First-principles data

Calculations on Pb<sub>4</sub>C<sub>3</sub>Ge (I-42m) with PBEsol yield a DOS within ~0.2 eV of E<sub>F</sub> of 0.095 states/eV per atom, a Voigt–Reuss–Hill shear modulus of 39.94 GPa, an E<sub>VRH</sub> of 101.5 GPa, a C<sub>11</sub> of 111.6 GPa, a C<sub>12</sub> of 54.72 GPa and a C<sub>13</sub> of 56.51 GPa.
With r²SCAN, we obtain for ScTiP<sub>2</sub> (R-3m) a volume-normalized absorption cross section of a small nanosphere in water (400–700 nm) of 14 μm²/μm³ and a volume-normalized absorption cross section of a small nanosphere in water (700–1350 nm) of 8.6 μm²/μm³.
With r²SCAN, we obtain for Ti<sub>3</sub>MoSi<sub>2</sub> (Fmm2) (under uniaxial strain of +1% in the [010] direction) a lowest q = 0 optical phonon frequency ν<sub>opt</sub> (minus sign if imaginary) of 167.6 cm⁻¹.
Calculations on the 121Sb Mössbauer spectrum of Pd<sub>8</sub>BiSb<sub>2</sub> (P-1) with r²SCAN yield an antimony isomer shift referenced to InSb of 1.83 mm/s, a signed quadrupole coupling constant (QCC) of Sb of 3.93 mm/s, a principal EFG component V<sub>zz</sub> at the Sb site of -8.96 ×10²¹ V/m² and an electric field gradient asymmetry η at the antimony nucleus of 0.65.
Calculations on SrCrAmNbO<sub>6</sub> (F-43m) with r2SCAN+U yield a magnetisation μ<sub>0M</sub> of 0.38 T and a spin polarisation at the Fermi level of 100 %.
With r²SCAN, we obtain for the 121Sb Mössbauer spectrum of Ca<sub>3</sub>Ni<sub>2</sub>Cu<sub>2</sub>Sb<sub>4</sub> (P-3m1) an average isomer shift relative to InSb of 1.66 mm/s.
With r2SCAN+rVV10, we obtain for Fm-3m TiN(100) on R-3m LaCuO2(01-12) (remark: this method failed a lab check: work of separation) an interface separation energy of 1.06 J m⁻².
With HSE03, we obtain for InBAl<sub>2</sub>N<sub>4</sub> (P3m1) a calculated band gap of 2.02 eV.
Calculations on Rh<sub>2</sub>VAl (P4/mmm) with r²SCAN yield a Rh 4d PDOS at E<sub>F</sub> (states/eV/Rh atom) of 0.30, a V 3d PDOS at E<sub>F</sub> (states/eV/V atom) of 0.94 and an Al 3p PDOS at E<sub>F</sub> (states/eV/Al atom) of 0.098.
Calculations on Eu<sub>2</sub>ZnGe<sub>2</sub>OS<sub>6</sub> (P-42<sub>1</sub>m) with revPBE+D3 (remark: in its own antiferromagnetic order) yield a total magnetic moment per atom of 0.00 μB/atom.
Calculations on Cu<sub>4</sub>AgIn (F-43m) with r²SCAN yield a single-crystal elastic constant C11 of 157 GPa, a single-crystal elastic constant C12 of 108 GPa and a single-crystal elastic constant C44 of 41.3 GPa.
Calculations on ScHfNi<sub>2</sub>Al<sub>4</sub> (Amm2) with r²SCAN yield a principal EFG component V<sub>zz</sub> at the Sc site of -2.69 ×10²¹ V/m², an electric field gradient asymmetry η at the scandium nucleus of 0.66, a Sc quadrupolar coupling magnitude of 14.3 MHz, a highest nuclear quadrupole resonance frequency of scandium of 2.93 MHz, a principal EFG component V<sub>zz</sub> at the Hf site of -18.4 ×10²¹ V/m² and an electric field gradient asymmetry η at the hafnium nucleus of 0.56.
Calculations on RbAlS<sub>3</sub> (Cc) with HSE06 yield a calculated band gap of 3.59 eV.
Calculations on kesterite CZGeS with r²SCAN (remark: without LO-TO splitting) yield a highest Γ-point phonon frequency of 367 cm⁻¹.
Calculations on Zr<sub>9</sub>VO<sub>20</sub> (P1) with r2SCAN+U yield a bulk modulus of 144 GPa.
With r2SCAN+rVV10 with HSE06 band edges, we obtain for F<sub>S</sub> in galena (PbS) (at the allowed chemical potentials that minimize its formation energy) (remark: further charges may be stable) a formation energy in the +1 charge state with the Fermi level at the valence band maximum of 0.06 eV and a formation energy in the 0 charge state with the Fermi level at the valence band maximum of 0.86 eV.
Calculations on LaMgSb<sub>3</sub> (Pbcm) with r2SCAN+rVV10 yield an average Bader charge of La of 1.51 e, an average Bader charge of Mg of 1.57 e and an average Bader charge of Sb of -1.03 e.
Calculations on Pd<sub>8</sub>GaTe<sub>2</sub> (C2/m) with r²SCAN yield a reflectance at 450 nm of 48 %, a reflectance at 550 nm of 53 %, a reflectance at 633 nm of 55 % and a reflectance at 650 nm of 55 %.
Calculations on SrNi<sub>2</sub>SnSb (P4/nmm) with r²SCAN yield a number of electrons in occupied 5s states per Sb atom of 1.7, a Sb 5s-band center vs. E<sub>F</sub> (occupied states) of -9.96 eV, a number of electrons in occupied 5p states per Sb atom of 4.0 and a Sb 5p-band center vs. E<sub>F</sub> (occupied states) of -3.41 eV.
Calculations on a neutral O interstitial in TbRuGa3 (Pm-3m) (30-atom cell) with HSE06 yield a net spin magnetization integrated over the cell of 36.57 μB and a maximum local spin moment of 6.062 μB.
Calculations on RbKS<sub>5</sub> (Cm) with r²SCAN yield a bulk modulus of 8 GPa.
With HSE06, we obtain for MgTe<sub>2</sub> (Pnnm) a lowest q = 0 optical phonon frequency ν<sub>opt</sub> (minus sign if imaginary) of 39.95 cm⁻¹.
With r2SCAN+rVV10, we obtain for HoTl(110) (Pm-3m)/Ba<sub>2</sub>HfS<sub>4</sub>(001) (I4/mmm) (remark: this method failed a lab check: work of separation) an interface separation energy of 1.07 J m⁻².
Calculations on Si<sub>9</sub>Se<sub>2</sub> (P-4m2) with r2SCAN+rVV10 yield a total magnetic moment per atom of 0.00 μB/atom.